DFT results

Within DFT (r2SCAN), MgFe4P12 (magnesium iron phosphide) (space group Im-3) is found to have a Fe 3d PDOS at EF (states/eV/Fe atom) of 0.96 and a P 3p PDOS at EF (states/eV/P atom) of 0.16.
the Co-Cu-Al compound Co5CuAl6 (space group Cmmm) was studied in DFT (r2SCAN), where its Co 3d PDOS at EF (states/eV/Co atom) equals 0.41, its Cu 3d PDOS at EF (states/eV/Cu atom) equals 0.10 and its Al 3p PDOS at EF (states/eV/Al atom) equals 0.15.
the Mg-Pt-Ag compound Mg5Pt6Ag (space group Immm) was studied in DFT (r2SCAN), where its Pt 5d PDOS at EF (states/eV/Pt atom) equals 0.21 and its Ag 4d PDOS at EF (states/eV/Ag atom) equals 0.063.
the Mg-Ti-Zn compound MgTiZn3 (space group P-1) was studied in DFT (r2SCAN), where its Ti 3d PDOS at EF (states/eV/Ti atom) equals 1.26 and its Zn 3d PDOS at EF (states/eV/Zn atom) equals 0.010.